Simulation summary

Crystal & Symmetry & Method & Theoretical VBM–CBM gap [eV] \\
\hline
Sr$_{2}$Si & P2$_{1}$/c & DFT-r2SCAN & 0.56 \\